{"compound": "Bi (elemental bismuth)", "space_group": "Pmmn", "method": "r²SCAN+rVV10", "absorption of a small sphere in water (400 to 700 nm) [μm²/μm³]": 5.8, "absorption of a small sphere in water (700 to 1350 nm) [μm²/μm³]": 1.3}
{"compound": "Rb5CoO2Se", "space_group": "P4/mmm", "method": "r²SCAN+rVV10", "largest spin moment within a sphere [μB]": 1.69}